Calculated properties

When trigonal ordered Cd0.5Hg0.5Te (P3m1) is calculated with DFT (PBEsol), the lowest optical phonon at the zone centre (negative if imaginary) is 22.14 cm⁻¹.
When LuHgSn (F-43m) is calculated with DFT (PBEsol), the lowest optical phonon at the zone centre (negative if imaginary) is 105.9 cm⁻¹.